First-principles data

iron chromium oxide (FeCrO₃) (space group R3̄, #148), (0001) surface plane, outermost layer Fe, subsurface 3 O by r2SCAN+U => magnetization integrated within the sphere around each topmost Fe atom 3.54 Bohr magnetons, magnetization integrated within the sphere around each topmost Cr atom 2.25 Bohr magnetons
Pb4GeS4Se (space group R3m), on the lattice of Sn4GeS4Se by r²SCAN => mean nearest-neighbor separation 2.827 Å, average Pb-site bond length (6 nearest neighbors) 2.970 Å
LaRuSbO (space group P4/nmm, #129) by r²SCAN => Ru quadrupolar coupling magnitude 43.8 MHz, max. NQR freq. (Ru) 13.1 MHz, Vzz(Sb) -6.31 ×10²¹ V/m², ηQ(Sb) 0.00, Sb quadrupolar coupling magnitude 82.8 MHz, max. NQR freq. (Sb) 24.9 MHz
KCeGeS4 (space group P21) by r2SCAN+rVV10 => μ0M 0.064 T
Ru-Al-Ga compound Ru₂AlGa₃ (space group C2, #5) by WC (remark: doubtful: it includes the strain energy of another functional's geometry) => formation energy per atom -0.5 eV atom⁻¹
C₁₁H₇ClFN₃O (space group P1̄, #2) by HSE06 => calculated minimum direct energy gap 4.23 eV, bandgap calculated with spin–orbit coupling (SOC) 4.15 eV
Hf3NiPd2Al3 (space group P-62m) by r²SCAN => n(Hf 5d) per atom summed over filled states 3.0, barycentre of the filled part of the Hf 5d band referenced to the Fermi energy -2.67 eV, n(Ni 3d) per atom summed over filled states 8.9, barycentre of the filled part of the Ni 3d band referenced to the Fermi energy -2.45 eV, n(Pd 4d) per atom summed over filled states 9.1, barycentre of the filled part of the Pd 4d band referenced to the Fermi energy -4.36 eV
Zr3NiRhAuAl3 (space group P-6) by r²SCAN => Ni quadrupolar coupling magnitude 9.36 MHz, max. NQR freq. (Ni) 4.68 MHz, Vzz(Rh) 17.4 ×10²¹ V/m², ηQ(Rh) 0.00, Vzz(Al) -0.83 ×10²¹ V/m², ηQ(Al) 0.50
barium lanthanum copper oxide (Ba₂LaCu₃O₆) (space group P4/mmm, #123) by r2SCAN+U => energy above the convex hull 0.0 meV per atom, mass per unit volume 6.34 g/cc
C₄H₁₁N₂O₆P (space group P2₁, #4) by r2SCAN+rVV10 => n(O 2p) per atom summed over filled states 4.8, centroid of the occupied O 2p PDOS (E_VBM = 0) -2.73 eV, n(N 2p) per atom summed over filled states 3.8, centroid of the occupied N 2p PDOS (E_VBM = 0) -5.62 eV
barium lanthanum gallium selenide (Ba₂LaGaSe₅) (space group Cmc2₁, #36) by r2SCAN+rVV10 => ΔE(VB1–VB2) 0.00 eV
protactinium nickel silicide (Pa₂NiSi₃) (space group Pmm2, #25) by r²SCAN => plasma frequency 2.65 eV, r.m.s. Fermi speed 2.15 ×10⁵ m/s, ρλ 16.4 ×10⁻¹⁶ Ω m², smallest principal plasma frequency 1.99 eV, maximum plasma frequency 3.12 eV, best-axis ρλ 13.0 ×10⁻¹⁶ Ω m²